Simulation summary

At the r2SCAN meta-GGA level, Rh<sub>2</sub>Li<sub>2</sub>H<sub>3</sub> in Cmmm shows a volume of 8.2 Å³/atom.

According to r2SCAN meta-GGA, Mo<sub>2</sub>SbSe<sub>2</sub> in P2<sub>1</sub>/m has an interband ε2 (0.5 eV) of 13, an interband ε2 (0.75 eV) of 12, an interband ε2 (1 eV) of 11, an interband ε2 (1.25 eV) of 9.8, an interband ε2 (1.5 eV) of 9.4 and an interband ε2 (2 eV) of 11.

At the HSE06 hybrid DFT level, a film of tetragonal HgCdTe<sub>2</sub> (001) [zincblende (100)] on tetragonal CdZnTe<sub>2</sub> (001) [zincblende (100)], fit 2 (remark: not checked against measurements) shows a valence offset (film less substrate) of 0.14 eV and a conduction offset (film less substrate) of -0.94 eV.

At the r2SCAN meta-GGA level, a (100) slab of In<sub>4</sub>Mg<sub>7</sub>Ba<sub>3</sub> in C2/m (outermost layer Ba, subsurface Mg) shows a tensile surface stress averaged over directions of 0.7 N/m.

At the r2SCAN meta-GGA level, HfTi2N3 in Immm shows a plasma energy (a) of 6.9 eV, a plasma energy (b) of 7.8 eV and a plasma energy (c) of 6.2 eV.

At the MACE-MPA-0 (machine-learned potential) level, Na2TaBiS6 in R-3 shows a lowest optical phonon at the zone centre (negative if imaginary) of -64.08 cm⁻¹.

At the r2SCAN meta-GGA level, LaNb7O19 in P321 shows a formation energy of -3.01 eV/atom.

At the r2SCAN meta-GGA level, Rh3Zn2Ga in Cmmm shows an elastic constant (C11) of 338 GPa, an elastic constant (C12) of 116 GPa, an elastic constant (C13) of 155 GPa, an elastic constant (C22) of 337 GPa, an elastic constant (C23) of 155 GPa and an elastic constant (C33) of 296 GPa.